Computed values

1. Bi2Te3 (0001) deposited on Fe2O3 (0001): r²SCAN+rVV10 with HSE06 band edges valence band discontinuity ΔE_v (positive if higher in Bi2Te3) 0.697 eV, conduction band discontinuity ΔE_c (positive if higher in Bi2Te3) -2.48 eV
2. InPO4 (001) deposited on InF3 (10-14): r²SCAN+rVV10 with HSE06 band edges valence band discontinuity ΔE_v (positive if higher in InPO4) 3.66 eV, conduction band discontinuity ΔE_c (positive if higher in InPO4) 1.75 eV
3. I-42m Cu2CdSiTe4(001) on Fm-3m PbS(100): r²SCAN+rVV10 with HSE06 band edges valence band discontinuity ΔE_v (positive if higher in Cu2CdSiTe4) 0.32 eV
4. Ca2Si (011) deposited on Bi4Ge3O12 (110): r²SCAN+rVV10 with HSE06 band edges valence band discontinuity ΔE_v (positive if higher in Ca2Si) 2.84 eV
5. Ba2NF (0001) deposited on Ga2Te5 (100): r²SCAN+rVV10 with HSE06 band edges valence band discontinuity ΔE_v (positive if higher in Ba2NF) 0.61 eV, conduction band discontinuity ΔE_c (positive if higher in Ba2NF) 0.95 eV
6. I-42d ZnSnSb2(110) on F-43m SiC(110): r²SCAN+rVV10 with HSE06 band edges valence band discontinuity ΔE_v (positive if higher in ZnSnSb2) 1.90 eV, conduction band discontinuity ΔE_c (positive if higher in ZnSnSb2) 0.04 eV
7. LiI (100) deposited on Rh2S3 (100): r²SCAN+rVV10 with HSE06 band edges valence band discontinuity ΔE_v (positive if higher in LiI) -1.63 eV, conduction band discontinuity ΔE_c (positive if higher in LiI) 2.19 eV
8. InAs (110) deposited on GaO2H (100): r²SCAN+rVV10 with HSE06 band edges valence band discontinuity ΔE_v (positive if higher in InAs) 3.47 eV, conduction band discontinuity ΔE_c (positive if higher in InAs) -1.77 eV
9. SrCN2 (01-12) deposited on Sb2Se3 (101): r²SCAN+rVV10 with HSE06 band edges valence band discontinuity ΔE_v (positive if higher in SrCN2) -0.325 eV, conduction band discontinuity ΔE_c (positive if higher in SrCN2) 2.74 eV
10. Pmc21 InGaN2(100) [wurtzite (11-20)] on P42/nmc ZrO2(001): r²SCAN+rVV10 with HSE06 band edges valence band discontinuity ΔE_v (positive if higher in InGaN2) 1.99 eV, conduction band discontinuity ΔE_c (positive if higher in InGaN2) -2.11 eV
11. cubic PbTiO3 (110) deposited on P (010): r²SCAN+rVV10 with HSE06 band edges valence band discontinuity ΔE_v (positive if higher in PbTiO3) -2.49 eV, conduction band discontinuity ΔE_c (positive if higher in PbTiO3) -0.18 eV
12. I41/a CaMoO4(101) on Pnma SrIn2O4(001): r²SCAN+rVV10 with HSE06 band edges valence band discontinuity ΔE_v (positive if higher in CaMoO4) -1.00 eV, conduction band discontinuity ΔE_c (positive if higher in CaMoO4) 0.33 eV
13. Cm ScAl3N4(010) [wurtzite (11-20)] on P-4m2 AlInP2(100) [zincblende (110)]: r²SCAN+rVV10 with HSE06 band edges valence band discontinuity ΔE_v (positive if higher in ScAl3N4) -1.84 eV, conduction band discontinuity ΔE_c (positive if higher in ScAl3N4) 1.01 eV
14. Ge2As2Te5 (0001) deposited on As2Te3 (001): r²SCAN+rVV10 with HSE06 band edges valence band discontinuity ΔE_v (positive if higher in Ge2As2Te5) -0.0535 eV, conduction band discontinuity ΔE_c (positive if higher in Ge2As2Te5) -0.267 eV
15. SrNb2O6 (010) deposited on PbTe (110): r²SCAN+rVV10 with HSE06 band edges valence band discontinuity ΔE_v (positive if higher in SrNb2O6) -3.44 eV
16. MoO3 (100) deposited on Sc2Se3 (001): r²SCAN+rVV10 with HSE06 band edges valence band discontinuity ΔE_v (positive if higher in MoO3) -2.87 eV, conduction band discontinuity ΔE_c (positive if higher in MoO3) -0.911 eV
17. CuGaSe2 (101) deposited on ZnGeP2 (101), lattice match 2: r²SCAN+rVV10 with HSE06 band edges (remark: this method missed its lab check) valence band discontinuity ΔE_v (positive if higher in CuGaSe2) -0.33 eV, conduction band discontinuity ΔE_c (positive if higher in CuGaSe2) -0.83 eV
18. Pnma SnS(100) on P63mc CdS(10-10): HSE06 hybrid DFT (remark: this method missed its lab check) valence band discontinuity ΔE_v (positive if higher in SnS) 1.11 eV, conduction band discontinuity ΔE_c (positive if higher in SnS) 0.14 eV [measured: the interface of SnS with CdS: valence band offset = 1.34 eV (SnS's edge is the higher, film, electrodeposited SnS on chemical bath CdS, XPS), conduction band offset = 0.24 eV (SnS's edge is the higher, film, electrodeposited SnS; from valence offset and gaps, XPS)]
19. ZnSnP2 (110) deposited on InGaP2 (100) [zincblende (110)]: HSE06 hybrid DFT (remark: not checked against measurements) valence band discontinuity ΔE_v (positive if higher in ZnSnP2) 0.04 eV, conduction band discontinuity ΔE_c (positive if higher in ZnSnP2) -0.03 eV
20. CaS (100) deposited on SiSe2 (010), lattice match 2: r²SCAN+rVV10 with HSE06 band edges valence band discontinuity ΔE_v (positive if higher in CaS) 0.889 eV, conduction band discontinuity ΔE_c (positive if higher in CaS) 1.63 eV
21. AgCl (111) deposited on SnSe2 (0001): r²SCAN+rVV10 with HSE06 band edges valence band discontinuity ΔE_v (positive if higher in AgCl) 0.164 eV, conduction band discontinuity ΔE_c (positive if higher in AgCl) 1.25 eV
22. MgGeP2 (110) deposited on AgGaS2 (110): r²SCAN+rVV10 with HSE06 band edges (remark: not checked against measurements) valence band discontinuity ΔE_v (positive if higher in MgGeP2) 0.41 eV, conduction band discontinuity ΔE_c (positive if higher in MgGeP2) 0.23 eV
23. hexagonal ZnS (0001)B [4H polytype] deposited on GaP (111)A, lattice match 2: r²SCAN+rVV10 with HSE06 band edges valence band discontinuity ΔE_v (positive if higher in ZnS) -0.694 eV, conduction band discontinuity ΔE_c (positive if higher in ZnS) 0.535 eV [measured: the interface of ZnS with GaP: valence band offset = 0.83 eV (GaP's edge is the higher)]
24. P-3m1 ZrS2(0001) on P-3m1 CaZn2As2(0001): r²SCAN+rVV10 with HSE06 band edges valence band discontinuity ΔE_v (positive if higher in ZrS2) -1.23 eV, conduction band discontinuity ΔE_c (positive if higher in ZrS2) -0.771 eV
25. BaSnF6 (10-10) deposited on CdO (100): r²SCAN+rVV10 with HSE06 band edges valence band discontinuity ΔE_v (positive if higher in BaSnF6) -4.92 eV, conduction band discontinuity ΔE_c (positive if higher in BaSnF6) 1.95 eV
26. InGaP2 (001) [zincblende (100)] deposited on GaAs (100), lattice match 2: r²SCAN+rVV10 with HSE06 band edges (remark: not checked against measurements) valence band discontinuity ΔE_v (positive if higher in InGaP2) -0.41 eV, conduction band discontinuity ΔE_c (positive if higher in InGaP2) 0.07 eV [measured: the interface of GaAs with Ga0.5In0.5P: conduction band offset = 0.03 eV (in size); the interface of In0.5Ga0.5P with GaAs: valence band offset = 0.24 eV (in size, capacitance profiling)]
27. rhombohedral Al2O3 (0001) deposited on NaBr (110): r²SCAN+rVV10 with HSE06 band edges valence band discontinuity ΔE_v (positive if higher in Al2O3) -1.00 eV, conduction band discontinuity ΔE_c (positive if higher in Al2O3) 1.86 eV
28. CaO (100) deposited on Pb3O4 (100): r²SCAN+rVV10 with HSE06 band edges valence band discontinuity ΔE_v (positive if higher in CaO) 0.677 eV, conduction band discontinuity ΔE_c (positive if higher in CaO) 4.25 eV
29. ZnSiAs2 (110) deposited on ZnSnP2 (110): r²SCAN+rVV10 with dielectric-dependent hybrid r²SCAN band edges (remark: not checked against measurements) valence band discontinuity ΔE_v (positive if higher in ZnSiAs2) 0.18 eV, conduction band discontinuity ΔE_c (positive if higher in ZnSiAs2) 0.17 eV
30. ZnO (10-10) deposited on LaNbO4 (110), lattice match 2: r²SCAN+rVV10 with HSE06 band edges valence band discontinuity ΔE_v (positive if higher in ZnO) 0.557 eV, conduction band discontinuity ΔE_c (positive if higher in ZnO) -2.18 eV
31. CaPtF6 (01-12) deposited on InSb (110): r²SCAN+rVV10 with HSE06 band edges valence band discontinuity ΔE_v (positive if higher in CaPtF6) -3.98 eV, conduction band discontinuity ΔE_c (positive if higher in CaPtF6) 0.574 eV
32. GaAs (110) deposited on orthorhombic SrZrO3 (001): r²SCAN+rVV10 with HSE06 band edges valence band discontinuity ΔE_v (positive if higher in GaAs) 3.69 eV, conduction band discontinuity ΔE_c (positive if higher in GaAs) -0.311 eV